DFT results

HfAgIn₂ (P4/mmm, #123) by r2SCAN meta-GGA -> colour CIELAB (L*) 80, colour CIELAB (a*) -4, colour CIELAB (b*) 3, colour CIELAB (C*) 4